Simulation summary

formula  space group  case  method  result
trigonal BiPtSbO6  P-31c  -  r2SCAN shifted to the HSE06 gap  refractive index at long wavelengths 2.33; electronic permittivity 5.44; refractive index at 589 nm 2.45; birefringence at long wavelengths 0.079; birefringence at 589 nm 0.083; Abbe number 14
monoclinic Ba3Ti4O9(100) surface  C2  outermost layer O, subsurface BaO, from the bulk band edges  r2SCAN+U  surface electron affinity 1.1 eV
Ga0.75Mo0.25N  P63mc  random alloy  r2SCAN  mean nearest neighbour distances (Ga–N) 1.96 Å; mean nearest neighbour distances (Mo–N) 2.09 Å
monoclinic AlVSeS3  C2/m  -  r2SCAN+rVV10  volume 22 Å³ per atom
monoclinic tetraboron carbide (B4C)  Cm  temperature: 300 K  r2SCAN  median free path (heat carriers) 390 nm; median speed (heat carriers) 8.7 km/s; median lifetime (heat carriers) 39 ps
SnPt2SSe5  P3m1  +2% biaxial strain in the (0001) plane  HSE06+D3(BJ)  calculated band gap 0.0 eV
orthorhombic Ni3Rh3Ga2  Pmmm  -  r2SCAN  states at the Fermi level per eV per atom of its element (Ni 3d) 1.00; states at the Fermi level per eV per atom of its element (Rh 4d) 0.63; states at the Fermi level per eV per atom of its element (Ga 4s) 0.024; states at the Fermi level per eV per atom of its element (Ga 4p) 0.091
tetragonal ScSnNbO6  P42nm  -  HSE06  calculated band gap 3.8 eV